DFT results

compound  symmetry  method  calculated direct gap Eg^dir [eV]  calculated band gap in the presence of spin-orbit coupling [eV]
C₁₃H₁₃BrN₂O₅  No. 4  HSE06 hybrid DFT  3.39  3.35